Formula, Symmetry, Theory, Isochoric heat capacity (50 K) [J/(mol K)], Isochoric heat capacity (100 K) [J/(mol K)], Isochoric heat capacity (200 K) [J/(mol K)], Isochoric heat capacity (298 K) [J/(mol K)], Isochoric heat capacity (600 K) [J/(mol K)], Isochoric heat capacity (1000 K) [J/(mol K)], measured
triclinic Sr₄CoMn₂O₉, P1, r2SCAN+U, 59, 149, 264, 320, 376, 390, -
monoclinic Ba₂YBiO₆, C2/m, r²SCAN, 56, 118, 182, 211, 238, 245, -
orthorhombic Y₂Si₂O₇, Pnma, r²SCAN, 23, 74, 146, 188, 242, 262, -
triclinic RbCrCl₃, P-1, r2SCAN+U+rVV10, 51.0, 87.0, 111.5, 118.5, 123.0, 124.0, "RbCrCl3 (phase not stated): heat capacity 131.1 J/(mol K) (298 K, adiabatic calorimetry)"
tetragonal Sr₂Cu₃O₄Br₂, I4/mmm, r²SCAN, 72, 144, 210, 239, 264, 271, -
rhombohedral NaDySe₂, R-3m, r2SCAN+rVV10, 36.8, 73.6, 92.0, 96.0, 98.8, 99.6, -
perovskite SrSnO₃, Pnma, r²SCAN, 17.5, 48.0, 84.0, 101.0, 117.5, 122.0, -
fluorite-type TmH₂, -, r²SCAN, 12.0, 20.4, 24.9, 32.1, 54.3, 65.7, -
Ga2CrVO6, R3, r2SCAN+U, 14, 57, 138, 183, 229, 242, -
trigonal YF₃, P-3c1, r²SCAN, 12.8, 38.4, 71.6, 84.8, 95.6, 98.4, YF3 (Pnma): heat capacity 95.2 J/(mol K)
B1 InN, -, r²SCAN, 7.4, 20.2, 35.4, 41.8, 47.6, 49.0, "InN (wurtzite, P63mc): heat capacity 41.2 J/(mol K) (300 K)"
tetragonal Sr₂Ca₂SbAsO, I4mm, r2SCAN+rVV10, 57.4, 113.4, 151.9, 163.1, 171.5, 173.6, -
6H-Ba₃ZnSb₂O₉, -, r²SCAN, 75, 162, 258, 306, 352, 366, -
Nd2Cu2Cd, Cmmm, r²SCAN, 67.0, 103.5, 118.5, 122.0, 124.0, 124.5, -
hexagonal Cs₂KAs, P6₃/mmc, r2SCAN+rVV10, 70.4, 90.4, 97.2, 98.8, 99.6, 99.6, -
hexagonal TlV₃O₆(SeO₃)₂, P6₃, r2SCAN+rVV10, 63, 140, 261, 328, 407, 432, -